Computed values

FeCoP glass (atomic ratio Fe:Co:P = 83:5:12) / r2SCAN (remark: a learned potential made the glass) / density: 7.36 g/cm³
Zn₁₈W₁₇MoN₃₆ (P6̄m2) / r2SCAN / density: 11.51 g/cm³ / energy above competing phases: 36 meV/atom / cohesive energy: 5.14 eV/atom
HfMoAl (Amm2) / r2SCAN / density: 9.53 g/cm³ / energy above competing phases: 11 meV/atom / cohesive energy: 5.55 eV/atom / states at Fermi level: 0.77 per eV per atom
amorphous Ti–Bi–O (28.5 at.% Ti, 5.8 at.% Bi and 65.7 at.% O) / r2SCAN+rVV10 (remark: a learned potential made the glass) / density: 5.03 g/cm³
Cu₆Mn₁₃Al₅Te₂₄ (C222) / r2SCAN+rVV10 / density: 5.14 g/cm³ / energy above competing phases: 28 meV/atom / cohesive energy: 3.55 eV/atom / states at Fermi level: 0.12 per eV per atom
CoFeS₃ (Cmc2₁) / r2SCAN / density: 5.23 g/cm³
Li₅Ni₂CuN₃ (Amm2) / r2SCAN / density: 3.42 g/cm³ / energy above competing phases: 11 meV/atom / cohesive energy: 3.60 eV/atom / states at Fermi level: 0.28 per eV per atom
CuAl2O4H (R-3m) / r2SCAN+U / density: 4.32 g/cm³